Simulation summary

Within r2SCAN meta-GGA, monoclinic La₂Ni₂Cu₃ (space group #12) is found to have an unsigned quadrupole coupling constant (QCC) of Ni of 30.0 MHz and a highest-frequency Ni NQR line of 15.0 MHz.
MgNi2Al (space group P4/mmm) was studied in DFT (PBEsol), where its θ_D^el equals 445.1 K.
Within DFT (PBEsol), tetragonal Na₃CrO₄ (space group #121) is found to have an a of 5.797 Å, a cell length c of 6.503 Å, a density ρ of 2.811 g/cm3 and a ⟨d_NN⟩ of 1.964 Å.
Within r2SCAN meta-GGA, monoclinic LiVF₆ (space group #12) is found to have a distance between the nearest vanadium and fluorine atoms of 1.78 Å and a distance between the nearest lithium and fluorine atoms of 2.00 Å.
The (010) surface of Ca7NbSi4O17F (space group Pc) (ending in half a plane of O over O, 2 O (out of 3 O), half a plane of O and Si, from the bulk band edges) was studied in HSE06 hybrid DFT, where its surface electron affinity χ equals 3.43 eV.
Hf4CoGe (space group P4/mcc) was studied in r2SCAN meta-GGA, where its unsigned quadrupole coupling constant (QCC) of Co equals 15.0 MHz, its highest-frequency Co NQR line equals 3.21 MHz, its electric field gradient (EFG) V_zz at germanium nuclei equals 13.4 ×10²¹ V/m², its Ge quadrupolar asymmetry parameter η_Q equals 0.00, its unsigned quadrupole coupling constant (QCC) of Ge equals 63.7 MHz and its highest-frequency Ge NQR line equals 10.6 MHz.
Ba3WO6 (space group P21/c) was studied in r2SCAN meta-GGA, where its electric field gradient (EFG) V_zz at tungsten nuclei equals 3.83 ×10²¹ V/m² and its W quadrupolar asymmetry parameter η_Q equals 0.80.
Within r2SCAN meta-GGA, orthorhombic Ti₁₂In₃Sn (space group #47) is found to have a 3d orbital population per Ti atom (occupied states) of 2.9, a DOS-weighted average of E − E_F over occupied Ti 3d states of -1.22 eV, a 5s orbital population per In atom (occupied states) of 1.2, a DOS-weighted average of E − E_F over occupied In 5s states of -6.28 eV, a 5p orbital population per In atom (occupied states) of 2.9 and a DOS-weighted average of E − E_F over occupied In 5p states of -2.26 eV.
orthorhombic Hg₂BeTe₃ (space group #36) was studied in r2SCAN meta-GGA, where its LTC in the direction of easiest heat flow at 300 K from the phonon Boltzmann equation at the r2SCAN level equals 0.83 W/m-K.
Tm(OH)2Br (space group P21/m) was studied in r2SCAN+rVV10, where its electron effective mass m* equals 1.10 m₀.
Within HSE06 hybrid DFT, Mnᵢ diffusion in zinc-blende boron monoarsenide (space group #216) (charge state +1, unpaired electrons: 4) is found to have a migration barrier for 3D diffusion of 1.54 eV.
monoclinic Sc₆GeTe₃Se₂ (space group #12) was studied in r2SCAN meta-GGA, where its 5s orbital population per Te atom (occupied states) equals 1.7, its DOS-weighted average of E − E_F over occupied Te 5s states equals -12.53 eV, its 5p orbital population per Te atom (occupied states) equals 4.7, its DOS-weighted average of E − E_F over occupied Te 5p states equals -4.14 eV, its 4p orbital population per Se atom (occupied states) equals 4.7 and its DOS-weighted average of E − E_F over occupied Se 4p states equals -5.17 eV.
monoclinic Pd₅Sb₂Se₂ (space group #12) was studied in r2SCAN meta-GGA, where its imaginary part of the interband dielectric function at 3 eV equals 8.2 and its imaginary part of the interband dielectric function at 5 eV equals 5.4.
orthorhombic Ni₂PtAl₃ (space group #65) was studied in r2SCAN+rVV10, where its formation energy equals -0.76 eV atom⁻¹.
monoclinic SrNbSi₂O₇ (space group #5) was studied in r2SCAN meta-GGA, where its E_hull equals 65 meV atom⁻¹, its cohesive energy equals 6.42 eV atom⁻¹ and its density ρ equals 4.18 g/cm3.
Within DFT (PBEsol), the tetragonal LaRhPdSi₂(100) surface (space group #119) (8.3 Å thick film) is found to have an average DOS within approximately ±0.2 eV of the Fermi level of 0.506 states/eV per atom.